We ran r2SCAN meta-GGA on Ni2Sc3B2N3 [I4/mmm] and found that its density is 5.07 g/cm³, its energy above competing phases is 27 meV/atom, its cohesive energy is 6.22 eV/atom and its states at Fermi level is 0.31 per eV per atom.